Simulation summary

Crystal	Symmetry	Theory	Result
TaMnFe	Imma	r2SCAN meta-GGA	magnitude of the Mn quadrupole coupling constant 27.1 MHz; highest-frequency Mn NQR line 8.14 MHz; Vzz at the Fe nucleus -4.25 ×10²¹ V/m²; EFG asymmetry parameter η at the Fe site 0.11
Mg2BN2Br	C2/c	r2SCAN meta-GGA	magnitude of the B quadrupole coupling constant 3.93 MHz; highest-frequency B NQR line 1.97 MHz; Vzz at the N nucleus -0.50 ×10²¹ V/m²; EFG asymmetry parameter η at the N site 0.40; magnitude of the N quadrupole coupling constant 0.249 MHz; highest-frequency N NQR line 0.211 MHz
Sc4ZrPd	P4/mmm	r2SCAN meta-GGA	magnitude of the Pd quadrupole coupling constant 63.1 MHz; highest-frequency Pd NQR line 18.9 MHz
Cu2HgI3Br	Cm, #8	r2SCAN+rVV10	magnitude of the Br quadrupole coupling constant 138 MHz; highest-frequency Br NQR line 70.8 MHz
SrMgRhZn	R3m, #160	r2SCAN meta-GGA	magnitude of the Zn quadrupole coupling constant 20.7 MHz; highest-frequency Zn NQR line 6.21 MHz
Ti3ON	R3c	r2SCAN meta-GGA	magnitude of the O quadrupole coupling constant 0.816 MHz; highest-frequency O NQR line 0.245 MHz; Vzz at the N nucleus -0.79 ×10²¹ V/m²; EFG asymmetry parameter η at the N site 0.00; magnitude of the N quadrupole coupling constant 0.391 MHz; highest-frequency N NQR line 0.293 MHz
EuZn2Sb2	P-3m1, #164	r2SCAN+rVV10	magnitude of the Zn quadrupole coupling constant 2.01 MHz; highest-frequency Zn NQR line 0.602 MHz; Vzz at the Sb nucleus -6.27 ×10²¹ V/m²; EFG asymmetry parameter η at the Sb site 0.00; magnitude of the Sb quadrupole coupling constant 82.4 MHz; highest-frequency Sb NQR line 24.7 MHz
BaZrS3	Cc	r2SCAN+rVV10	magnitude of the Zr quadrupole coupling constant 26.8 MHz; highest-frequency Zr NQR line 7.76 MHz
LaLuO3	Pnma	r2SCAN meta-GGA	magnitude of the Lu quadrupole coupling constant 514 MHz; highest-frequency Lu NQR line 105 MHz
HfMoSi	Pnma, #62	r2SCAN meta-GGA	magnitude of the Mo quadrupole coupling constant 3.39 MHz; highest-frequency Mo NQR line 0.902 MHz; Vzz at the Si nucleus -1.72 ×10²¹ V/m²; EFG asymmetry parameter η at the Si site 0.10
AuBS2	C2/c, #15	r2SCAN+rVV10	magnitude of the B quadrupole coupling constant 0.211 MHz; Vzz at the S nucleus -11.4 ×10²¹ V/m²; EFG asymmetry parameter η at the S site 0.10
CaCo2GeC	Cmcm, #63	r2SCAN meta-GGA	magnitude of the Co quadrupole coupling constant 58.9 MHz; highest-frequency Co NQR line 12.4 MHz; Vzz at the Ge nucleus 6.77 ×10²¹ V/m²; EFG asymmetry parameter η at the Ge site 0.17; magnitude of the Ge quadrupole coupling constant 32.1 MHz; highest-frequency Ge NQR line 5.34 MHz
LaCuSnS3	P21/m, #11	r2SCAN meta-GGA	magnitude of the Cu quadrupole coupling constant 9.81 MHz; highest-frequency Cu NQR line 5.58 MHz; Vzz at the Sn nucleus -18.1 ×10²¹ V/m²; EFG asymmetry parameter η at the Sn site 0.05
Ni2ZnIn2	Immm, #71	r2SCAN meta-GGA	magnitude of the Zn quadrupole coupling constant 26.0 MHz; highest-frequency Zn NQR line 7.03 MHz; Vzz at the In nucleus -6.76 ×10²¹ V/m²; EFG asymmetry parameter η at the In site 0.71; magnitude of the In quadrupole coupling constant 126 MHz; highest-frequency In NQR line 20.1 MHz
Ba2BiFeS5	Pnma, #62	r2SCAN+rVV10	magnitude of the Bi quadrupole coupling constant 433 MHz; highest-frequency Bi NQR line 72.0 MHz; Vzz at the Fe nucleus -3.35 ×10²¹ V/m²; EFG asymmetry parameter η at the Fe site 0.82
Ca2Co2Ge2N	C2/m, #12	r2SCAN meta-GGA	magnitude of the Co quadrupole coupling constant 34.2 MHz; highest-frequency Co NQR line 6.98 MHz; Vzz at the Ge nucleus 9.12 ×10²¹ V/m²; EFG asymmetry parameter η at the Ge site 0.19; magnitude of the Ge quadrupole coupling constant 43.2 MHz; highest-frequency Ge NQR line 7.18 MHz
CsZnAsTe3	P21/m	r2SCAN+rVV10	magnitude of the Zn quadrupole coupling constant 2.77 MHz; highest-frequency Zn NQR line 0.801 MHz; Vzz at the As nucleus -5.98 ×10²¹ V/m²; EFG asymmetry parameter η at the As site 0.25; magnitude of the As quadrupole coupling constant 45.0 MHz; highest-frequency As NQR line 22.7 MHz
CsRe(PO4)2	P-3, #147	r2SCAN meta-GGA	magnitude of the Re quadrupole coupling constant 1344 MHz; highest-frequency Re NQR line 403 MHz; Vzz at the P nucleus -5.67 ×10²¹ V/m²; EFG asymmetry parameter η at the P site 0.00
MgP6N12H4	Cmce, #64	r2SCAN meta-GGA	magnitude of the H quadrupole coupling constant 0.227 MHz; highest-frequency H NQR line 0.180 MHz
ordered Ba0.5Ca0.5AuZn	P-3m1, #164	r2SCAN meta-GGA	magnitude of the Zn quadrupole coupling constant 20.3 MHz; highest-frequency Zn NQR line 6.10 MHz
La6Ru2N	P21/c, #14	r2SCAN meta-GGA	magnitude of the N quadrupole coupling constant 0.330 MHz; highest-frequency N NQR line 0.307 MHz
SrMgPdZn2	Imm2, #44	r2SCAN meta-GGA	magnitude of the Mg quadrupole coupling constant 2.38 MHz; highest-frequency Mg NQR line 0.632 MHz; Vzz at the Pd nucleus 5.93 ×10²¹ V/m²; EFG asymmetry parameter η at the Pd site 0.89; magnitude of the Pd quadrupole coupling constant 94.6 MHz; highest-frequency Pd NQR line 25.5 MHz
Er2Cu2In	P4/mbm	r2SCAN meta-GGA	magnitude of the In quadrupole coupling constant 186 MHz; highest-frequency In NQR line 31.0 MHz
CsCuSc2S4	Cmcm, #63	r2SCAN meta-GGA	magnitude of the Cu quadrupole coupling constant 17.0 MHz; highest-frequency Cu NQR line 8.80 MHz; Vzz at the Sc nucleus 0.90 ×10²¹ V/m²; EFG asymmetry parameter η at the Sc site 0.78; magnitude of the Sc quadrupole coupling constant 4.80 MHz; highest-frequency Sc NQR line 0.961 MHz
LiCo(CO3)2	R-3, #148	r2SCAN+U	magnitude of the O quadrupole coupling constant 7.72 MHz; highest-frequency O NQR line 2.08 MHz
BaSbS2F	P4/nmm, #129	r2SCAN meta-GGA	magnitude of the Sb quadrupole coupling constant 373 MHz; highest-frequency Sb NQR line 112 MHz; Vzz at the F nucleus 1.53 ×10²¹ V/m²; EFG asymmetry parameter η at the F site 0.00
LaPt2Zn	Pmmn, #59	r2SCAN meta-GGA	magnitude of the Zn quadrupole coupling constant 17.4 MHz; highest-frequency Zn NQR line 5.08 MHz
Mg4Rh3Zn	I4/mmm, #139	r2SCAN meta-GGA	magnitude of the Zn quadrupole coupling constant 7.10 MHz; highest-frequency Zn NQR line 2.13 MHz
Ba2Sr2Sb2S	I4/mmm, #139	r2SCAN+rVV10	magnitude of the Sr quadrupole coupling constant 85.5 MHz; highest-frequency Sr NQR line 14.2 MHz; Vzz at the Sb nucleus -9.53 ×10²¹ V/m²; EFG asymmetry parameter η at the Sb site 0.00; magnitude of the Sb quadrupole coupling constant 125 MHz; highest-frequency Sb NQR line 37.5 MHz
NiCuSn2	P21/m, #11	r2SCAN meta-GGA	magnitude of the Cu quadrupole coupling constant 21.1 MHz; highest-frequency Cu NQR line 11.0 MHz
Ca2Mg4Zn	R-3m	r2SCAN meta-GGA	magnitude of the Zn quadrupole coupling constant 0.826 MHz; highest-frequency Zn NQR line 0.248 MHz
C15H11BrF3NO2S	P21, #4	r2SCAN+rVV10	magnitude of the S quadrupole coupling constant 28.6 MHz; highest-frequency S NQR line 15.1 MHz; Vzz at the Br nucleus 79.6 ×10²¹ V/m²; EFG asymmetry parameter η at the Br site 0.06; magnitude of the Br quadrupole coupling constant 594 MHz; highest-frequency Br NQR line 297 MHz